DFT results

compound	symmetry	functional	r2SCAN gap with the coupling [eV]
SrV2O6	Pnma	r²SCAN with spin–orbit coupling	3.08
AgNiSbS3	P212121	r²SCAN with spin–orbit coupling	0.67
C<sub>2</sub>PN<sub>3</sub>Cl<sub>4</sub>	Cmcm	r²SCAN with spin–orbit coupling	3.94
Hg<sub>2</sub>Rb<sub>3</sub>Br<sub>7</sub>	Cmmm	r²SCAN with spin–orbit coupling	0.20
ZnC<sub>2</sub>O<sub>4</sub>·2H<sub>2</sub>O	C2/c	r²SCAN with spin–orbit coupling	3.53